Computed values

MgRuSn₄ in I4/mcm, tetragonal, CB electrons | r2SCAN+SOC (remark: The undoped crystal's own electrons and holes change the coefficient by 10 μV/K or more up to 10²¹ per cm³ at 300 K, up to 10²¹ at 600 K and up to 10²¹ at 900 K, and the second set's often at heavier doping and lower temperature too. Those values hang on the overlap, and on giving electrons and holes the same relaxation time. HSE06 gives these bands no gap) | Seebeck coefficient α for a doping density of 1e+18/cm³ at 600 K: -2 μV/K | Seebeck coefficient α for a doping density of 1e+19/cm³ at 600 K: -2 μV/K | Seebeck coefficient α for a doping density of 1e+20/cm³ at 600 K: -5 μV/K | Seebeck coefficient α for a doping density of 1e+21/cm³ at 600 K: -25 μV/K
LiMnVO₄ in Cmcm, orthorhombic | HSE06 hybrid DFT | theoretical energy band gap: 3.76 eV
rhombohedral Ba₂BiSbO₆ | r2SCAN meta-GGA | percentage change in lattice constant a for a volume change of 1%: 0.30 | percent change in lattice parameter c per 1% change in volume: 0.39
MgFeCr₄O₈ in Cm, monoclinic, at a temperature of 300 K | r2SCAN+U | force from third-order IFCs as % of that from second-order IFCs at classical thermal displacements: 15 | % of heat-carrying phonon scattering from 4ph processes: 8 | percentage contribution of tunneling to thermal conductivity: 1